Calculations on SrPd2Ge2 (I4/mmm) with r2SCAN yield a phonon entropy at 50 K of 30.5 J/(mol K), a phonon entropy at 100 K of 82.0 J/(mol K), a phonon entropy at 200 K of 156.0 J/(mol K), a phonon entropy at 298 K of 203.0 J/(mol K), a phonon entropy at 600 K of 288.5 J/(mol K) and a phonon entropy at 1000 K of 352.0 J/(mol K).